## NiMoO4 (Cmcm)
r2SCAN+U shifted to the HSE06 gap results
refractive index na at 589 nm: 2.13
refractive index nb at 589 nm: 2.18
refractive index nc at 589 nm: 2.15

## Rb2AuBr2Cl2 (P-1)
r2SCAN+rVV10 shifted to the HSE06 gap results
589 nm refractive index along an indicatrix axis inclined at 43° to b: 1.39
principal index of refraction at λ = 589 nm with vibration direction 39° from c: 1.67
n (λ = 589 nm, E at 41° to a): 1.78